When BaSrZr2O6 in I-42m is calculated with rigid-ion Morse (force field), the volume of the unit cell is 290.4 Å³ and the number of formula units Z is 2.

We ran r²SCAN on Sc4TiAu5 in P4/mmm and found that its volume of the unit cell is 189.5 Å³ and its number of formula units Z is 1.

When WCu7 in I4/mmm is calculated with MACE-MPA-0 (machine-learned potential), the cell volume is 200.1 Å³, the number of formula units Z is 2 and the volume per atom is 12.51 Å³.

When quartz-type AlAsO4 is calculated with GGA-PBEsol, the unit cell volume is 250.1 Å³ and the number of formula units Z is 3.

We ran LAK on hexagonal HoMnO3 in P63cm and found that its volume of the conventional unit cell (30 atoms) is 376.8 Å³.

When monoclinic CuUO4 in P21/c is calculated with r²SCAN+U, the cell volume V is 157.4 Å³ and the number of formula units Z is 2.

When cubic K2Pd in Fm-3m is calculated with r²SCAN+rVV10, the unit cell volume is 450.8 Å³ and the number of formula units Z is 4.

We ran r²SCAN+rVV10 on trigonal Bi2InTe3 in P-3m1 and found that its unit cell volume (36 atoms) is 1203 Å³.

When CsKPbF6 in P3m1 is calculated with r²SCAN, the volume of the unit cell is 164.0 Å³ and the number of atoms in the cell is 9.

When monoclinic MnAu8Cu2 in C2/m is calculated with r²SCAN, the unit cell volume is 358.9 Å³ and the number of atoms in the cell is 22.

We ran HSE on Sc2NiIn8 in P4/mmm and found that its unit cell volume is 239.5 Å³ and its number of formula units Z is 1.

We ran r²SCAN on cubic Al3Te4 in Fd-3m and found that its unit-cell volume is 1574 Å³, its number of atoms in the cell is 56 and its volume per atom is 28.12 Å³.

When tetragonal IrCo2Cu2Al10 in P4mm is calculated with GGA-PBEsol, the volume of the conventional unit cell is 233.4 Å³, the number of atoms in the cell is 15 and the volume per atom is 15.56 Å³.

When Pb4HgTe5 in I4/m is calculated with r²SCAN+rVV10, the conventional cell volume is 657.8 Å³ and the number of formula units Z is 2.

We ran r²SCAN on orthorhombic YMg2Ga in Cmcm and found that its unit cell volume (16 atoms) is 363.2 Å³.

When cubic CaHfPb2O6 in F-43m is calculated with SCAN, the unit cell volume (40 atoms) is 571.1 Å³ and the volume per atom is 14.28 Å³.

We ran GGA-PBE on SiGe in P63mc and found that its conventional cell volume is 264.8 Å³ and its number of formula units Z is 6.

We ran r²SCAN on monoclinic Pt3Ag2Cu2 in C2/m and found that its unit cell volume (Z = 2) is 207.0 Å³.

When trigonal NaLiSc2S4 in P3m1 is calculated with HSE, the conventional cell volume is 307.9 Å³, the number of formula units Z is 2 and the volume per atom is 19.24 Å³.

When rhombohedral NaLi2AlH6 in R3 is calculated with r²SCAN, the volume of the conventional unit cell (hexagonal axes) is 284.1 Å³, the number of formula units Z is 3 and the volume per atom is 9.470 Å³.

We ran r²SCAN+rVV10 on orthorhombic CsMnCu3As2 in Pnma and found that its unit-cell volume (28 atoms) is 554.4 Å³.

We ran MACE-MPA-0+D3(BJ) (machine-learned potential) on cubic Cu4SeO in P-43m and found that its unit cell volume (Z = 1) is 102.0 Å³ and its volume per atom is 16.99 Å³.

We ran GGA-PBE on tetragonal ordered ZnSe0.5Te0.5 in P-4m2 and found that its unit cell volume (4 atoms) is 105.8 Å³.

We ran HSE on rhombohedral Pb3MgS3Se in R3m and found that its cell volume V (hexagonal axes) is 598.1 Å³ and its number of atoms in the cell is 24.